Task: estimate the r²SCAN result for Mg₁₃GeO₁₂ in P6₃/mmc, No. 194.
Answer: bulk modulus 151 GPa

Q: What does r²SCAN+rVV10 give for Cu₂Pr₂Ba in Cmmm, No. 65?
A: The shear modulus is 10 GPa and the Young's modulus is 26 GPa.

Task: estimate the r²SCAN+SOC result for Cu₂GeS₃ in Imm2, No. 44 (under uniaxial strain of -2.25% in the [010] direction).
Answer: density of states within about 0.2 eV of the Fermi level 0.071 states/eV per atom, energy relative to the unstrained cell 3.285 meV/atom and uniaxial stress, positive in tension -2.537 GPa

Q: What does EAM (force field) give for AgNiPd₆ in P4/mmm, No. 123 (under uniaxial strain of +1% in the [001] direction)?
A: The volume is 14.6 Å³ per atom.

Task: estimate the GGA-PBEsol result for Co2AlInO8 in P-1 (on the lattice of Ir2AlInO8).
Answer: net moment 0.33 μB per atom

Q: What does r²SCAN give for glassy B₂₂Ni₅₀Ti₂₈ (remark: a learned potential made the glass; this method failed its lab check)?
A: The total thermal conductivity (100 K) is 1.70 W/(m K), the total thermal conductivity (150 K) is 2.41 W/(m K), the total thermal conductivity (200 K) is 3.06 W/(m K), the total thermal conductivity (250 K) is 3.68 W/(m K), the total thermal conductivity (400 K) is 5.51 W/(m K) and the total thermal conductivity (500 K) is 6.73 W/(m K).

Task: estimate the a learned potential result for Si₀.₅₁Y₀.₃₅Al₀.₁₄O₁.₇₅₅ glass.
Answer: density 3.431 g/cm³, number density 73.629 atoms/nm³ and mean coordination of the cations 4.911

Q: What does r²SCAN+rVV10 give for EuGe₃I₈ in P3m1, No. 156?
A: The mean Bader basin volume (Eu) is 21.0 Å³, the mean Bader basin volume (Ge) is 19.6 Å³ and the mean Bader basin volume (I) is 45.8 Å³.